crystal & space group & case & functional & remark & result \\
\hline
C7H5BrN2 & P2_1/c, no. 14 & - & r2SCAN+rVV10 & - & B/G ratio 2.19; longitudinal speed of sound 3.00 km/s; vt 1.60 km/s; mean sound velocity vm 1.78 km/s; Debye temperature 240 K; minimal lattice thermal conductivity (k_min) 0.70 W m⁻¹ K⁻¹ \\
Bi2Sb2Se3Te3 & R3m, no. 160 & - & r2SCAN+rVV10 & - & electron eff. mass (ab plane) 0.20 m_0; electron mass parallel to the c-axis 0.37 m_0 \\
HfI6In2 & R-3, no. 148 & - & r2SCAN+rVV10 & - & Bader partial charge averaged over In sites 0.68 e; Bader partial charge averaged over Hf sites 2.06 e; Bader partial charge averaged over I sites -0.57 e \\
As2Rb3Tl3 & Cmcm, no. 63 & - & r2SCAN+rVV10 & - & density of states at the Fermi level with spin-orbit coupling 0.31 per eV per atom \\
AmMn3O12Ra4 & R-3m, no. 166 & - & r2SCAN+U & - & Bader partial charge averaged over Ra sites 1.64 e; Bader partial charge averaged over Mn sites 1.95 e; Bader partial charge averaged over Am sites 2.30 e; Bader partial charge averaged over O sites -1.23 e \\
NaNbS2 & P6_3/mmc, no. 194 & hole carriers & r2SCAN+SOC & The undoped crystal's own electrons and holes change the coefficient by 10 μV/K or more up to 10¹⁹ per cm³ at 900 K, and the second set's often at heavier doping and lower temperature too. Those values hang on the gap, and on giving electrons and holes the same relaxation time. r2SCAN usually makes a gap too narrow. HSE06 gives these bands a gap of 1.12 eV & Seebeck coefficient at 300 K and a carrier concentration of 1e+18 cm⁻³ 437 uV/K; Seebeck coefficient at 300 K and a carrier concentration of 1e+19 cm⁻³ 243 uV/K; Seebeck coefficient at 300 K and a carrier concentration of 1e+21 cm⁻³ 48 uV/K \\
a-Sb0.53Se0.33Ge0.14 & - & - & r2SCAN+rVV10 & a learned potential made the glass; its conductivities tend to be high & amorphous limit of thermal conductivity (Cahill–Pohl) at 300 K 0.31 W m⁻¹ K⁻¹; high-temperature minimum thermal conductivity (Cahill model) 0.31 W m⁻¹ K⁻¹; longitudinal sound velocity 2.58 km/s; transverse acoustic velocity 1.42 km/s \\
B2Mg3MnO8 & C2/m, no. 12 & - & r2SCAN+U & - & square root of the a-axis mean-square displacement of B at 298 K 0.065 Å; r.m.s. amplitude of vibration of boron parallel to the b axis at 298 K 0.068 Å; u_rms of B along c at 298 K 0.059 Å; square root of the a-axis mean-square displacement of O at 298 K 0.069 Å; r.m.s. amplitude of vibration of oxygen parallel to the b axis at 298 K 0.077 Å; u_rms of O along c at 298 K 0.064 Å \\